DFT results

formula & symmetry & system & functional & result \\
\hline
Rb2MgHf2Se6 & C2/m & - & r²SCAN + spin-orbit coupling & spin splitting ΔE$_{VB}$ 0.00 meV; spin-splitting parameter α of the valence band 0.00 eV Å; CB spin splitting 0.00 meV; linear spin-splitting coefficient of the conduction band 0.00 eV Å \\
cubic CrGa & Fd$\bar{3}$m, No. 227 & with the lattice vectors of CrAl & WC & net spin moment 0.00 μB per atom \\
Ca8Pt3Au2 & Cmmm & - & r2SCAN & Ca 3d partial density of states at the Fermi level per eV per Ca atom 0.26; Pt 5d partial density of states at the Fermi level per eV per Pt atom 0.086; Au 5d partial density of states at the Fermi level per eV per Au atom 0.026 \\
BeAs2 & C2/c & Ge on As's site, site 8f at 0.24 0.31 0.25 & r²SCAN with HSE06 band edges & (0/-1) acceptor level above the valence band 0.03 eV; (0/-1) acceptor level below the conduction band 0.98 eV \\